## Cs₃RbCd₂Pb₂ (Pm)
r2SCAN meta-GGA results
formation energy: -0.3 eV/atom

## U₂Ni₃CuSi₄ (P4̄m2)
r2SCAN meta-GGA results
electrons per atom (filled shells, U 6d): 3.0
band centre from the Fermi level (filled shells, U 6d): -3.43 eV
electrons per atom (filled shells, U 5f): 2.9
band centre from the Fermi level (filled shells, U 5f): -0.76 eV
electrons per atom (filled shells, Ni 3d): 8.8
band centre from the Fermi level (filled shells, Ni 3d): -2.55 eV

## Li2MgSi (P-43m)
r2SCAN meta-GGA results
elastic constant (C11): 79.6 GPa
elastic constant (C12): 30.6 GPa
elastic constant (C44): 61.5 GPa

## ordered In₀.₅Ga₀.₅F₂ (Cmcm)
r2SCAN meta-GGA results
mean Bader basin volume (In): 29.1 Å³
mean Bader basin volume (Ga): 6.5 Å³
mean Bader basin volume (F): 14.6 Å³

## infinite-layer SrCuO2 (P4/mmm), -0.75% uniaxial strain along [001]
HISS results
computed band gap: 0.0 eV
expt.: unstrained SrCuO2 (phase not stated): optical gap 1.8 eV (charge-transfer gap)

## Ta5Si3B (P63/mcm)
r2SCAN meta-GGA results
magnetic moment: 0.0 μB/atom

## AuSeO₃ (P1̄)
r²SCAN+rVV10 results
hole density of states mass: 2.1 m_e
effective density of valence states at 300 K: 7.6e+19 per cm³
distance to the next valence band: 0.89 eV

## chalcopyrite cadmium germanium phosphide, manganese atom occupying a germanium lattice site
HSE06 hybrid DFT results
transition level above valence band (0/-1): 0.39 eV
transition level below conduction band (0/-1): 1.28 eV
transition level above valence band (-1/-2): 0.88 eV
transition level below conduction band (-1/-2): 0.79 eV